1. Ta2Nb2Mn in Fmmm: HSE06 unit-cell volume (20 atoms) 327.9 Å³, volume per atom 16.39 Å³
2. Ta2NbVO10 in Pm: r²SCAN volume of the unit cell (Z = 1) 188.3 Å³